First-principles data

Compound; Space group; Method; Result
AlMn3Cr2; P4/mmm, #123; GGA-PBEsol; "unit cell volume 66.47 Å³; number of atoms in the cell 6"
GaZn2Sc; Cm, #8; r²SCAN; "unit cell volume (Z = 6) 406.6 Å³; volume per atom 16.94 Å³"
KLaIn2Cl6; R3; HSE; "unit cell volume (hexagonal axes) 1085 Å³; number of formula units Z 3"
ordered Cd0.25Mg0.75S; P3m1, #156; WC; "unit cell volume 184.7 Å³; number of atoms in the cell 8; volume per atom 23.09 Å³"
Ga3ZnSr2Ge4; P-4m2, #115; r²SCAN; unit cell volume (Z = 1) 214.3 Å³
L12 Pd3Ti; -; MACE-MPA-0 (machine-learned potential); "unit cell volume (4 atoms) 60.50 Å³; volume per atom 15.13 Å³"
ScAu2; I4/mmm; rVV10; "unit cell volume 114.7 Å³; number of atoms in the cell 6"
NiZnAsBr; P21/m; r2SCAN+rVV10; unit cell volume (48 atoms) 917.3 Å³
Ta2PbS4; Pmc2_1, #26; r²SCAN; "unit cell volume 295.3 Å³; number of atoms in the cell 14"
ZrVGe; I4/mmm; r2SCAN+rVV10; "unit cell volume 201.0 Å³; number of formula units Z 4"
Sc2AsSb; Fd-3m, #227; GGA-PBEsol; "unit cell volume 1413 Å³; number of formula units Z 16; volume per atom 22.08 Å³"
xenotime YbPO4; -; vdW-DF2; unit cell volume (24 atoms) 302.9 Å³